First-principles data

Task: estimate the r2SCAN result for ε-Cu3Sn (space group Cmcm).
Answer: average on-site IFC (Cu) 74 N/m and average on-site IFC (Sn) 129 N/m